Computed values

According to r²SCAN, Pt4Y3 [R-3, no. 148] has an energy above hull of 0.0 meV/atom, a cohesive energy of 6.31 eV/atom, a states at Fermi level of 0.35 per eV per atom, an unenhanced Sommerfeld coefficient of 5.74 mJ/(mol K²), a density of 12.11 g/cm³ and a formation energy with spin-orbit coupling of -1.244 eV/atom.
According to r2SCAN+rVV10, Y3SbAs2 [P-3m1, no. 164] has an energy above hull of 18 meV/atom, a cohesive energy of 5.33 eV/atom, a states at Fermi level of 0.11 per eV per atom, an unenhanced Sommerfeld coefficient of 1.62 mJ/(mol K²), a density of 5.72 g/cm³ and a formation energy with spin-orbit coupling of -1.673 eV/atom.
According to r²SCAN, In3Ni5Ge2 [Cmcm, no. 63] has an energy above hull of 54 meV/atom, a cohesive energy of 4.01 eV/atom, a states at Fermi level of 0.40 per eV per atom, an unenhanced Sommerfeld coefficient of 9.4 mJ/(mol K²) and a density of 8.85 g/cm³.
At the r2SCAN+rVV10 level, SnSr4SbO [Cmcm, no. 63] shows an energy above hull of 99 meV/atom, a cohesive energy of 3.98 eV/atom, a states at Fermi level of 0.48 per eV per atom, an unenhanced Sommerfeld coefficient of 7.91 mJ/(mol K²), a density of 4.70 g/cm³ and a formation energy with spin-orbit coupling of -1.567 eV/atom.
According to r2SCAN+rVV10, IrBa2Si [R3m, no. 160] has an energy above hull of 79 meV/atom, a cohesive energy of 4.75 eV/atom, a states at Fermi level of 0.84 per eV per atom, an unenhanced Sommerfeld coefficient of 7.92 mJ/(mol K²), a density of 5.96 g/cm³ and a formation energy with spin-orbit coupling of -0.527 eV/atom.
At the r²SCAN level, Ga9Co4Y11 [Cmmm, no. 65] shows an energy above hull of 107 meV/atom, a cohesive energy of 4.24 eV/atom, a states at Fermi level of 0.48 per eV per atom, an unenhanced Sommerfeld coefficient of 26.9 mJ/(mol K²) and a density of 6.08 g/cm³.
According to r²SCAN, IrNi3La3 [Cmcm, no. 63] has an energy above hull of 55 meV/atom, a cohesive energy of 5.09 eV/atom, a states at Fermi level of 0.70 per eV per atom, an unenhanced Sommerfeld coefficient of 11.55 mJ/(mol K²), a density of 9.01 g/cm³ and a formation energy with spin-orbit coupling of -0.392 eV/atom.
At the r²SCAN level, Al2InSc2 [Cmmm, no. 65] shows an energy above hull of 15 meV/atom, a cohesive energy of 4.05 eV/atom, a states at Fermi level of 0.55 per eV per atom, an unenhanced Sommerfeld coefficient of 6.55 mJ/(mol K²) and a density of 4.33 g/cm³.
At the r²SCAN level, InZnIrCa [Cmc21, no. 36] shows an energy above hull of 64 meV/atom, a cohesive energy of 3.72 eV/atom, a states at Fermi level of 0.55 per eV per atom, an unenhanced Sommerfeld coefficient of 5.16 mJ/(mol K²), a density of 8.31 g/cm³ and a formation energy with spin-orbit coupling of -0.436 eV/atom.
At the r²SCAN level, La3B2N3 [P2/m, no. 10] shows an energy above hull of 30 meV/atom, a cohesive energy of 6.14 eV/atom, a states at Fermi level of 0.20 per eV per atom, an unenhanced Sommerfeld coefficient of 3.84 mJ/(mol K²) and a density of 6.31 g/cm³.
At the r²SCAN level, PtPd4CrP [P4/mmm, no. 123] shows an energy above hull of 31 meV/atom, a cohesive energy of 4.55 eV/atom, a states at Fermi level of 0.43 per eV per atom, an unenhanced Sommerfeld coefficient of 7.14 mJ/(mol K²), a density of 11.2 g/cm³ and a formation energy with spin-orbit coupling of -0.400 eV/atom.
According to r²SCAN, L12 Rh3Zr has an energy above hull of 0.0 meV/atom, a cohesive energy of 6.24 eV/atom, a states at Fermi level of 0.81 per eV per atom, an unenhanced Sommerfeld coefficient of 7.64 mJ/(mol K²) and a density of 10.95 g/cm³.
At the r²SCAN level, RhLiTeO6 [P-31c, no. 163] shows an energy above hull of 99 meV/atom, a cohesive energy of 4.01 eV/atom, a states at Fermi level of 0.14 per eV per atom, an unenhanced Sommerfeld coefficient of 3.06 mJ/(mol K²), a density of 5.35 g/cm³ and a formation energy with spin-orbit coupling of -1.075 eV/atom.
According to r²SCAN, Cu3Pd2Y [P6/mmm, no. 191] has an energy above hull of 18 meV/atom, a cohesive energy of 4.46 eV/atom, a states at Fermi level of 0.31 per eV per atom, an unenhanced Sommerfeld coefficient of 4.32 mJ/(mol K²) and a density of 8.65 g/cm³.
According to r²SCAN, AlZn4Mg [Immm, no. 71] has an energy above hull of 104 meV/atom, a cohesive energy of 1.85 eV/atom, a states at Fermi level of 0.28 per eV per atom, an unenhanced Sommerfeld coefficient of 4.02 mJ/(mol K²) and a density of 5.39 g/cm³.
According to r²SCAN, SnRh2BaSb [P4/nmm, no. 129] has an energy above hull of 29 meV/atom, a cohesive energy of 4.46 eV/atom, a states at Fermi level of 0.75 per eV per atom, an unenhanced Sommerfeld coefficient of 8.90 mJ/(mol K²), a density of 8.35 g/cm³ and a formation energy with spin-orbit coupling of -0.715 eV/atom.